PBE+D3 gives Bi2S3 in R-3m a conventional cell volume (hexagonal axes, 15 atoms) of 392.1 Å³ and a volume per atom of 26.14 Å³.
r2SCAN+U+rVV10 predicts that BiGaO3 in Pca2_1 has a unit cell volume (20 atoms) of 272.8 Å³.